First-principles data

## tetragonal B2NAs (space group P-4m2), -1% biaxial strain parallel to (100)
DFT (r2SCAN) results
E_strained − E_unstrained: 3.461 meV atom⁻¹
avg. in-plane stress (+ = tension): -5.607 GPa